Simulation summary

| crystal | symmetry | method | unscreened Drude ħω_p [eV] | smallest eigenvalue of the unscreened plasma frequency tensor [eV] | energy of the lowest plasmon mode [eV] | −ε′/ε″ (633 nm) | solar absorptance αs (opaque) [%] | luminous transmittance of a 10 nm thick film [%] |
|---|---|---|---|---|---|---|---|---|
| Fe2Ni | P-3m1 | r2SCAN | 7.09 | 6.98 | 6.99 | 0.17 | 34 | 21 |